First-principles data

Task: estimate the r2SCAN meta-GGA result for superhydrous phase B (Mg10Si3O18H4) [Pnnm].
Answer: shear modulus 99.5 GPa, Young's modulus E 245 GPa, Poisson coefficient 0.23, mass density 3.31 g/cm^3, B 152 GPa and Ranganathan–Ostoja-Starzewski anisotropy index 0.04
In experiments on Mg10Si3O18H4 (Pnnm), the shear modulus is 96.99 GPa (superhydrous B, Hill average of single-crystal elastic constants), the Poisson's ratio is 0.24 (superhydrous B, Hill average of single-crystal elastic constants), the density is 3.327 g/cm³ (superhydrous phase B, zero-pressure density) and the bulk modulus is 132.2 GPa (superhydrous phase B, 300 K, Birch-Murnaghan fit, pressure derivative fixed at 5.8, in situ X-ray diffraction).

Task: estimate the HSE06 hybrid DFT result for NbAg2RbBr8 [P-1].
Answer: calculated electronic band gap 0.75 eV

Q: What does r²SCAN with hybrid band edges give for an a-Ba0.8Al0.2O1.1 gate dielectric on 4H-SiC (remark: a learned potential made the glass)?
A: The valence-band offset ΔEv (hole barrier) is 1.05 eV.

Task: estimate the r2SCAN meta-GGA result for WCo5Pt6 [Cmmm].
Answer: net magnetic moment μ 0.89 Bohr magnetons per atom

Q: What does r²SCAN+rVV10 give for ScCuTe2 [C2/m]?
A: The calculated direct gap Eg^dir is 0.44 eV and the calculated energy gap including spin-orbit interaction is 0.10 eV.

Task: estimate the r2SCAN meta-GGA result for BaP10 [Cmc21] (600 K).
Answer: median speed of heat-carrying phonons along the highest-κ direction 2.3 km/s and median lifetime of heat-carrying phonons along the direction of highest thermal conductivity 2.0 ps

Q: What does HSE06+SOC give for positive charge carriers (holes) in ZnCd2O3 [Imm2]?
A: The max. power factor/τ (T = 300 K) is 20 ×10¹⁰ W/(m K² s), the max. power factor/τ (T = 600 K) is 52 ×10¹⁰ W/(m K² s) and the max. power factor/τ (T = 900 K) is 80 ×10¹⁰ W/(m K² s).

Q: What does r²SCAN with HSE06 band edges give for F on O's site in Si5O(PO4)6 [R-3] (site 18f at 0.06 0.21 0.96, in the growth that favours it most)?
A: The midgap formation energy is 1.35 eV.

Q: What does r²SCAN with HSE06 band edges give for F incorporated on the Te sublattice (FTe) in HgCu2SiTe2S2 [C2] (in the growth regime where the defect forms most readily) (remark: further charges may be stable)?
A: The midgap formation energy is 1.05 eV.

Task: estimate the PBEsol+DMFT result for ZrNiGeAs [P4/nmm] (at a pressure of 2 GPa).
Answer: largest lasting magnetic moment of any d shell in the paramagnetic regime 0.146 Bohr magnetons, largest unscreened (instantaneous) d-shell local moment 0.981 Bohr magnetons and m*/m_band 1.263

Task: estimate the HSE06 hybrid DFT result for AgCuCdGeS4 [I-4].
Answer: hole effective mass (harmonic mean over directions) 0.443 m₀

Task: estimate the r2SCAN meta-GGA result for Ga4RuY [Pmma].
Answer: shear modulus 53.0 GPa, Young's modulus E 136 GPa, Poisson coefficient 0.29, mass density 7.30 g/cm^3, B 106 GPa and Ranganathan–Ostoja-Starzewski anisotropy index 0.41

Task: estimate the r2SCAN meta-GGA result for VLa3SrO8 [Cmcm].
Answer: mass density 5.38 g/cm^3

Task: estimate the r²SCAN with the coupling to phonons result for Ti5Al2Ga2CaN10 [P3m1] (spin-orbit: if heavy).
Answer: r2SCAN electronic specific heat coefficient γ, including any spin-orbit correction 24.78 mJ/(mol K²)

Task: estimate the r²SCAN with HSE06 band edges result for Nb incorporated on the Si sublattice (NbSi) in Zn2Si2AsP3 [C2].
Answer: charge-state transition level (+1/0) referenced to the VBM 0.68 eV, charge-state transition level (+1/0) under the CBM 1.21 eV, charge-state transition level (0/−1) referenced to the VBM 1.45 eV and charge-state transition level (0/−1) under the CBM 0.45 eV

Q: What does r²SCAN+rVV10 give for amorphous Si–Al–O–N (19.2 at.% Si, 18.5 at.% Al, 54.9 at.% O and 7.5 at.% N) (remark: a learned potential made the glass)?
A: The ρ is 2.723 g/cm^3, the elastic modulus is 114.265 GPa, the avg. CN of cations is 4.159, the mean bond length is 1.730 angstrom and the ΔE_form is -2.778 eV atom⁻¹.

Task: estimate the r2SCAN meta-GGA result for W5Cr3 [Im-3m].
Answer: lowest optical-branch frequency at the BZ center (negative for an imaginary mode) 109.0 cm^-1

Q: What does r²SCAN+rVV10 give for InSc2K3Te6 [C2/m]?
A: The per-atom electron population of the occupied In(5p) states is 1.7, the per-atom electron population of the occupied Te(5s) states is 1.8, the barycentre of the filled part of the Te 5s band referenced to the valence band edge Ev is -10.33 eV, the per-atom electron population of the occupied Te(5p) states is 4.8 and the barycentre of the filled part of the Te 5p band referenced to the valence band edge Ev is -1.83 eV.

Q: What does r²SCAN+rVV10 give for Y4BSe3 [Cmmm]?
A: The volume per atom is 22.9 Å^3/atom.

Q: What does r2SCAN meta-GGA give for Hg2SeTe [P3m1]?
A: The lowest optical-branch frequency at the BZ center (negative for an imaginary mode) is 14.81 cm^-1.

Task: estimate the r2SCAN meta-GGA result for the (100) surface of LaAu2GaSi [P4/nmm] (10.8 Å film).
Answer: electronic density of states near the Fermi level (within about 0.2 eV) 0.447 states/eV per atom

Task: estimate the r2SCAN meta-GGA result for V2Sr4O9 [P-3c1].
Answer: dNN(V–O) 1.79 angstrom and dNN(Sr–O) 2.35 angstrom

Q: What does r2SCAN meta-GGA give for F 1s in BaTeF6 [Fdd2] (reference: LiF, in space group 225)?
A: The XPS chemical shift is 0.63 eV, the initial-state CLS is 1.76 eV and the final-state screening contribution to the chemical shift is -1.13 eV.

Task: estimate the perturbation theory (r²SCAN) result for Na2CdTeS [P3m1].
Answer: ε∞ used in AMSET 5.3

Task: estimate the SOGGA result for Ni2V2O7 (nickel pyrovanadate) [C2/c] (remark: not the ground state; doubtful: it includes the strain energy of another functional's geometry).
Answer: E_form -1.70 eV atom⁻¹

Task: estimate the r2SCAN meta-GGA result for SnMn3 [Pmmn].
Answer: ħω_p 2.69 eV, √⟨v_F²⟩ 2.51 ×10⁵ m/s, λ × ρ0 19.1 ×10⁻¹⁶ Ω m², lowest Drude plasma frequency 2.33 eV, largest principal plasma frequency 3.12 eV and product of bulk resistivity and mean free path (ρ0λ) along the optimal axis 13.8 ×10⁻¹⁶ Ω m²

Task: estimate the r²SCAN-L result for IrMo3Zr2 [R-3m] ([11-20], [1-100] shear strain component = +1.5%).
Answer: electronic density of states near the Fermi level (within about 0.2 eV) 0.773 states/eV per atom

Task: estimate the r²SCAN+rVV10 result for the L21 Co2FeSi(110)/cubic CdF2(110) interface, fit 2 (remark: this method failed a lab check: work of separation).
Answer: ideal work of separation (W_sep) 1.36 J/m^2

Task: estimate the r2SCAN meta-GGA result for RuSr2H6 [Fm-3m] (300 K).
Answer: percentage ratio of third-order to harmonic forces under classical thermal sampling 18

Task: estimate the r²SCAN+rVV10 shifted to the HSE06 gap result for CsAgUSe3 [Cmcm].
Answer: RI (long-wavelength limit) 2.38, high-frequency dielectric constant ε∞ 5.65, refractive index n (λ = 589 nm) 2.61, long-wavelength Δn 0.251, refractive-index anisotropy at 589 nm 0.453 and optical absorption edge at 1 μm⁻¹ (direct transitions only) 2.21 eV

Task: estimate the r²SCAN+rVV10 result for C10H17Br2N3 [P21].
Answer: hull distance 139 meV atom⁻¹, crystal binding energy relative to isolated atoms 4.38 eV atom⁻¹ and mass density 1.78 g/cm^3

Task: estimate the r2SCAN meta-GGA result for AgMoO2(AsO4) [P212121].
Answer: hull distance 0.0 meV atom⁻¹, crystal binding energy relative to isolated atoms 4.62 eV atom⁻¹ and mass density 5.05 g/cm^3